First-principles data

[r2SCAN meta-GGA] F2 H1 K1 [R-3m]: unit cell volume (hexagonal axes, 12 atoms) = 202.9 Å³, volume per atom = 16.91 Å³
[r²SCAN-L] ordered Mg0.25Cd0.25Hg0.5Se [P3m1]: cell volume = 232.1 Å³, number of atoms in the cell = 8, volume per atom = 29.02 Å³
[r2SCAN meta-GGA] Au7 K4 Sn2 [R-3m]: unit cell volume (hexagonal axes) = 1158 Å³, number of formula units Z = 3
[DFT (PBEsol)] Hf1 Nb1 O6 Pb2 [Fm-3m]: conventional cell volume = 542.8 Å³, number of formula units Z = 4, volume per atom = 13.57 Å³
[SOGGA] Fe1 In5 Y3 [P-62m] (remark: not the ground state): unit cell volume (9 atoms) = 204.9 Å³, volume per atom = 22.76 Å³
[r²SCAN+rVV10] Ba2 S4 Se1 V1 [C2/m]: conventional cell volume = 870.7 Å³, number of atoms in the cell = 32, volume per atom = 27.21 Å³
[MACE-MPA-0 (machine-learned potential)] B1 Co3 La1 [Pm-3m]: volume of the unit cell (Z = 1) = 66.59 Å³
[HSE06 hybrid DFT] Cu1 Li5 S3 [C2/c]: volume of the conventional unit cell (36 atoms) = 537.5 Å³